Simulation summary

We ran r2SCAN with HSE06 band edges on O on N's site in Cu3N [Pm-3m] (in equilibrium with the phases into which the crystal would decompose) and found that its charge-state 0 formation energy (E_F at the VB maximum) is 0.99 eV.